We ran r2SCAN on the Au_Si–Ga_Si center in diamond cubic Si and found that its (+/0) thermodynamic transition level above the valence band edge is 0.10 eV, its (0/−) thermodynamic transition level above the valence band edge is 0.50 eV and its (−/2−) thermodynamic transition level above the valence band edge is 0.90 eV.
When tetragonal Ni₉PtGe₂ (space group P4/mmm) is calculated with r²SCAN with spin–orbit coupling, the spin part of the magnetisation is 0.32 T.
We ran r2SCAN on tetragonal ordered Sr₂NiPt₃Si₃.₅Ge₀.₅ (space group I4̄2m) and found that its volume is 18.0 A^3/atom.
We ran r2SCAN on Cu2CdGeSe3S (space group Cm) and found that its bulk modulus B is 67 GPa.
We ran r2SCAN on Mg3Cu2Ga4 (space group C2/m) and found that its bulk modulus B is 70 GPa.
We ran r²SCAN shifted to the HSE06 gap with spin–orbit coupling on tetragonal Cs₄Pb₃Cl₁₀ (space group I4/mmm) and found that its long-wavelength limit of the optical refractive index n_∞ is 1.92, its clamped-ion dielectric permittivity ε(∞) is 3.67, its 589 nm refractive index is 2.04, its long-wavelength birefringence is 0.033, its optical anisotropy Δn (589 nm) is 0.046 and its photon energy hν at the 1 per micron onset of direct absorption is 1.87 eV.
We ran r2SCAN on monoclinic Mg₅ScS₆ (space group C2/m) and found that its unscreened plasma frequency is 0.47 eV, its root-mean-square Fermi velocity is 1.31 ×10⁵ m/s, its ρλ is 322 ×10⁻¹⁶ Ω m², its lowest Drude plasma frequency is 0.44 eV, its plasma frequency along the direction where it is highest is 0.52 eV and its resistivity–mean free path product along the best axis is 265 ×10⁻¹⁶ Ω m².
When hexagonal Pt₄Sn₅ (space group P6₃/mmc) is calculated with r2SCAN, the real part of the dielectric function at 633 nm is -2.6 and the ε″(633 nm) is 15.
When triclinic C₂₈H₂₆CuN₄O₆ (space group P1̄) is calculated with r²SCAN+rVV10 shifted to the HSE06 gap, the refractive index for 589 nm light polarised at an angle of 49° to the b-axis is 1.54, the refractive index at 27° from [001] at a wavelength of 589 nm is 1.86 and the refractive index at 589 nm for light polarized at 31° to a is 1.96.
When rhombohedral BiAuS₂ (space group R3̄m) is calculated with r²SCAN+rVV10, the K/G is 7.78, the longitudinal speed of sound is 3.03 km s⁻¹, the shear wave velocity is 1.00 km s⁻¹, the average elastic wave velocity v_m is 1.14 km s⁻¹, the θ_D is 112 K and the minimum lattice contribution to the thermal conductivity is 0.30 W/m·K.
We ran r²SCAN-L on tetragonal ordered Cs₀.₅Rb₀.₅K₂OCl (space group P4/m) and found that its electron effective mass m* is 0.42 m₀.
When the (103) face of tetragonal CaB₂C₂ (space group I4/mcm) is calculated with r²SCAN+rVV10, the surface energy per unit area is 1.69 J/m^2.